DFT results

When OsV<sub>2</sub> in P-3m1, trigonal is calculated with DFT (PBEsol), the unit cell volume (Z = 1) is 39.50 Å³. When MnLaSbO in P4/nmm, tetragonal is calculated with r2SCAN+U, the volume of the conventional unit cell (8 atoms) is 177.0 Å³. We ran SevenNet-l3i5 (machine-learned potential) on AlAs5GaIn4P in Cm and found that its conventional cell volume is 649.2 Å³ and its number of atoms in the cell is 24. We ran HSE06 hybrid DFT on SnZrHfC in P-3m1, trigonal and found that its conventional cell volume (8 atoms) is 140.7 Å³. We ran r2SCAN meta-GGA on ordered Ga<sub>0.5</sub>Al<sub>0.5</sub>N in P3m1, trigonal and found that its conventional cell volume is 43.58 Å³ and its number of atoms in the cell is 4. When PbO<sub>2</sub> in C2/m, monoclinic is calculated with MACE-MPA-0 (machine-learned potential), the unit-cell volume (Z = 6) is 276.8 Å³. When VO<sub>2</sub>H in Pnma, orthorhombic is calculated with r2SCAN+U, the unit cell volume (16 atoms) is 140.6 Å³. When Magnéli phase V<sub>5</sub>O<sub>9</sub> is calculated with HSE06+D3, the volume of the unit cell is 276.9 Å³ and the number of formula units Z is 2. We ran WC on InGa5As3P3 in P3m1 and found that its unit cell volume is 271.5 Å³, its number of formula units Z is 1 and its volume per atom is 22.63 Å³. We ran SG4 on V3TaN in Pm-3m and found that its unit cell volume (Z = 1) is 62.10 Å³. When PdCdAs in F-43m is calculated with r2SCAN+rVV10, the unit-cell volume is 233.9 Å³ and the number of atoms in the cell is 12. We ran r2SCAN+rVV10 on Y<sub>3</sub>CaSe<sub>4</sub> in Cmmm, orthorhombic and found that its cell volume (16 atoms) is 383.4 Å³ and its volume per atom is 23.96 Å³. We ran non-SCC DFTB (tight binding) on SiO<sub>2</sub> in C2, monoclinic and found that its cell volume is 388.9 Å³ and its number of atoms in the cell is 24. When Fe<sub>4</sub>La<sub>8</sub>O<sub>17</sub> in C2, monoclinic is calculated with PBE+U, the volume of the conventional unit cell is 814.3 Å³ and the number of atoms in the cell is 58. When Ti<sub>8</sub>Rb<sub>3</sub>O<sub>8</sub>N<sub>4</sub> in R32, rhombohedral is calculated with r2SCAN meta-GGA, the unit cell volume (hexagonal axes) is 855.6 Å³ and the number of atoms in the cell is 69. When ordered Zr<sub>0.2</sub>Ti<sub>0.8</sub>O<sub>2</sub> in P-3m1, trigonal is calculated with rVV10, the cell volume V is 185.9 Å³ and the number of atoms in the cell is 15. We ran r2SCAN meta-GGA on Pd<sub>2</sub>Cs<sub>3</sub> in R-3, rhombohedral and found that its unit cell volume (hexagonal axes, 45 atoms) is 1991 Å³ and its volume per atom is 44.24 Å³. We ran r2SCAN+U on CaFe10O16 in C2221 and found that its unit cell volume (Z = 4) is 1212 Å³ and its volume per atom is 11.22 Å³. We ran DFT (PBEsol) on FeCo6Ga3 in P21/m and found that its volume of the conventional unit cell (Z = 2) is 224.4 Å³ and its volume per atom is 11.22 Å³. We ran HSE06 hybrid DFT on alpha-MgH<sub>2</sub> in P4<sub>2</sub>/mnm, tetragonal and found that its cell volume is 60.54 Å³ and its number of atoms in the cell is 6. We ran r2SCAN meta-GGA on melilite-type V<sub>2</sub>ZnNa<sub>2</sub>O<sub>7</sub> and found that its unit cell volume is 344.4 Å³ and its number of atoms in the cell is 24. We ran WC on lonsdaleite Si and found that its unit cell volume (4 atoms) is 81.48 Å³ and its volume per atom is 20.37 Å³. We ran r2SCAN+rVV10 on Na<sub>2</sub>BH<sub>4</sub>Cl in P4/nbm, tetragonal and found that its unit cell volume (Z = 2) is 189.4 Å³ and its volume per atom is 11.84 Å³. When MoVSiO<sub>5</sub> in C2/c, monoclinic is calculated with r2SCAN+U, the volume of the unit cell (32 atoms) is 377.9 Å³.